First-principles data

At the r²SCAN level, tetragonal RhPt₉Al₂ [P4/mmm] shows a relative change in magnetic moment per unit volumetric strain, (dM/M)/(dV/V) of 2.95 and a B of 250 GPa.
According to r²SCAN, tetragonal Ti₃Co₂Pt [P4/mmm] has a relative change in magnetic moment per unit volumetric strain, (dM/M)/(dV/V) of 1.35 and a B of 174 GPa.
According to r²SCAN, tetragonal Ba₃ZrRuO₇ [I4mm] has a relative change in magnetic moment per unit volumetric strain, (dM/M)/(dV/V) of 2.17 and a B of 123 GPa.
At the r2SCAN+U level, rhombohedral YBi₂FeO₆ [R3] shows a relative change in magnetic moment per unit volumetric strain, (dM/M)/(dV/V) of 0.03 and a B of 74.4 GPa.
According to r2SCAN+rVV10, monoclinic Mn₂TaS₆ [C2/m] has a relative change in magnetic moment per unit volumetric strain, (dM/M)/(dV/V) of 0.38 and a B of 29.4 GPa.
At the r²SCAN level, HfCr6Ge6 [Amm2] shows a relative change in magnetic moment per unit volumetric strain, (dM/M)/(dV/V) of 2.36 and a B of 88.4 GPa.
According to r²SCAN, Cu8O7 [Cm] has a relative change in magnetic moment per unit volumetric strain, (dM/M)/(dV/V) of 0.31 and a B of 119 GPa.
According to r²SCAN, hexagonal Y₂Fe₆Co₆P₇ [P-6] has a relative change in magnetic moment per unit volumetric strain, (dM/M)/(dV/V) of 3.75 and a B of 171 GPa.
At the r²SCAN level, triclinic V₁₃Mo₂ [P-1] shows a relative change in magnetic moment per unit volumetric strain, (dM/M)/(dV/V) of 7.59 and a B of 166 GPa.
According to r²SCAN, tetragonal MnAu₇ [I4/mmm] has a relative change in magnetic moment per unit volumetric strain, (dM/M)/(dV/V) of 0.16 and a B of 147 GPa.
According to r2SCAN+U, BaEuFe2O5 [P4/mmm] has a relative change in magnetic moment per unit volumetric strain, (dM/M)/(dV/V) of 0.13 and a B of 136 GPa.
According to r²SCAN, hexagonal Sc₆FeSb₂ [P-62m] has a relative change in magnetic moment per unit volumetric strain, (dM/M)/(dV/V) of 1.71 and a B of 74.1 GPa.